- Ba4Bi7In6 (space group Im-3m): r²SCAN+rVV10 V_zz(Ba) 7.59 ×10²¹ V/m², electric field gradient asymmetry η at the barium nucleus 0.00, Ba quadrupolar coupling magnitude 43.3 MHz, highest-frequency Ba NQR line 21.7 MHz